## Y3ScO6 (R-3)
r2SCAN results
shear modulus: 68 GPa
Young's modulus: 179 GPa

## AgCuGa<sub>2</sub>O<sub>4</sub> (P-6m2, #187)
HSE06 + SOC results
undoped conductivity over relaxation time (a, 900 K): 0.00043 ×10¹⁸ per Ω m s
undoped conductivity over relaxation time (c, 900 K): 0.00047 ×10¹⁸ per Ω m s